Simulation summary

We ran HSE06 on NiSn(SO4)2 in C2/m and found that its magnitude of the largest Ni magnetic moment within atomic spheres is 1.75 μB. When Cs2PtF6 in P-3m1 is calculated with r2SCAN, the pressure derivative of the band gap is 4.8 meV/GPa, the theoretical dE_g/d ln V is -0.12 eV, the theoretical direct-gap volume deformation potential a_V is -0.19 eV and the bulk modulus B is 24.1 GPa. When YCu3S3 in P-31m is calculated with r2SCAN+SOC, the Seebeck coefficient at zero doping and T = 900 K is 128 μV K⁻¹. We ran r2SCAN+SOC on p-type carriers in BS2 in P2_1/c, monoclinic and found that its maximum power factor divided by relaxation time at room temperature is 12 ×10¹⁰ W/(m K² s).